First-principles data

Compound, Space group, Method, Remark, Result
ruthenium(IV) sulfide (RuS₂), Pnnm, PET-MAD-S 1.6 (machine-learned potential), -, cell volume V 92.48 Å³; number of atoms in the cell 6
IrCo₂Ag, P4/mmm, PET-OMat-S (machine-learned potential), -, unit cell volume 54.61 Å³; number of formula units Z 1; volume per atom 13.65 Å³
Sr2MgH6, P-3m1, HSE06, -, unit cell volume 108.4 Å³; number of atoms in the cell 9
MgNiSb, P4/nmm, r2SCAN+rVV10, -, unit cell volume (6 atoms) 108.4 Å³
Ca₃AlO, Pm3̄m, TM, -, cell volume V (Z = 1) 111.9 Å³
Y₄Hf₃ZrBi₄, C2/m, PET-OMat-S (machine-learned potential), -, volume of the conventional unit cell 634.7 Å³; number of atoms in the cell 24
Ti₂Sn, I4/mmm, PET-OMAD-S (machine-learned potential), -, unit cell volume (6 atoms) 106.8 Å³; volume per atom 17.79 Å³
HfTi₃S₈, C2/m, MACE-MPA-0 (machine-learned potential), doubtful: it relaxed to a cell whose proportions differ from the given one's by over 8%, cell volume 489.0 Å³; number of formula units Z 2